crystal	space group	theory	permittivity at 633 nm (ε1)	permittivity at 633 nm (ε2)
NbPdZn2	P4/mmm	DFT-r2SCAN	-5.5	12
Sr3Cu2Ge4	C2/m	DFT-r2SCAN	7.0	13